PBEsol run on Si: silicon with 2 Si and 1 Sn added, structure a9321f finished: E − E_start = -0.88 eV